First-principles data

We ran GFN1-xTB (tight binding) on InAl2As3 [P3m1] and found that its conventional cell volume (Z = 1) is 138.8 Å³.
We ran MEAM (force field) on L12 Pt3Ni [Pm-3m] and found that its cell volume V (4 atoms) is 56.32 Å³.
When Yb3AsN [Pnma] is calculated with r2SCAN meta-GGA, the cell volume (20 atoms) is 410.0 Å³.
We ran r2SCAN meta-GGA on KSbO2 [C2/c] and found that its unit cell volume (Z = 4) is 301.4 Å³ and its volume per atom is 18.84 Å³.
When NbRuIrCo [Pmmm] is calculated with LAK, the volume of the unit cell (Z = 1) is 57.58 Å³ and the volume per atom is 14.40 Å³.
We ran r2SCAN meta-GGA on Lu3(BO3)(CO3)3 [R32] and found that its cell volume (hexagonal axes, 57 atoms) is 748.4 Å³.
We ran GGA-PBEsol on MoNi5Si6 [P4mm] and found that its cell volume V (12 atoms) is 142.0 Å³ and its volume per atom is 11.84 Å³.
When BaAu2P2 [P21/m] is calculated with PET-OMat-S (machine-learned potential), the volume of the conventional unit cell is 215.5 Å³ and the number of formula units Z is 2.
We ran r2SCAN+rVV10 on HgTaS2 [P-6m2] and found that its unit cell volume is 85.88 Å³ and its number of atoms in the cell is 4.
When TaSiC2 [P63mc] is calculated with MACE-MPA-0 (machine-learned potential), the unit cell volume (8 atoms) is 99.74 Å³.
When Sc5Se4 [I4/m] is calculated with r2SCAN meta-GGA, the cell volume (Z = 2) is 418.1 Å³.
We ran SOGGA11-X on KGaPH [P3m1] and found that its unit-cell volume (4 atoms) is 80.65 Å³ and its volume per atom is 20.16 Å³.